Calculated properties

CHf₂In₂ [R-3m] | HSE06 | cell volume V (hexagonal axes): 292.4 Å³ | number of formula units Z: 3
Lu2O2Te [I4/mmm] | r2SCAN | unit-cell volume: 180.8 Å³ | number of atoms in the cell: 10
BaCuRh₂ [R-3m] | PET-OMAD-S (machine-learned potential) | cell volume (hexagonal axes, 12 atoms): 265.8 Å³
ordered Sb₂Se₁.₅Te₁.₅ [P-1] | r2SCAN+D3(BJ) | volume of the unit cell: 299.2 Å³ | number of atoms in the cell: 10
CsHg₂InSe₄ [I222] | LDA | unit-cell volume: 488.6 Å³ | number of atoms in the cell: 16
infinite-layer CaCuO₂ | SevenNet-0 (machine-learned potential) | cell volume V: 48.02 Å³ | number of atoms in the cell: 4
InO₃Si [C2/c] | r2SCANh | unit cell volume (Z = 8): 506.4 Å³ | volume per atom: 12.66 Å³
AgLiTe₂ [Pnma] | r2SCAN+rVV10 | unit cell volume (32 atoms): 825.9 Å³ | volume per atom: 25.81 Å³